Simulation summary

Calculations on W3Hg in Pm-3n (on the lattice of Ta3Hg) with hybrid DFT (HSE06) yield a lowest optical phonon at the zone centre (negative if imaginary) of 14.64 cm⁻¹.
Calculations on a (100)-oriented surface of InRh3 in I4/mmm (slab thickness = 3.9 Å) with DFT (r2SCAN) yield a work function of 4.7 eV.
Calculations on Sc3Cu4Zn2 in C2/m with DFT (r2SCAN) yield a states at the Fermi level of 0.63 per eV per atom.
With DFT (r2SCAN), we obtain for CaPd4Sb2 in P42/mnm a states at the Fermi level per eV per atom of its element (Ca 3d) of 0.41, a states at the Fermi level per eV per atom of its element (Pd 4d) of 0.36, a states at the Fermi level per eV per atom of its element (Sb 5s) of 0.035 and a states at the Fermi level per eV per atom of its element (Sb 5p) of 0.66.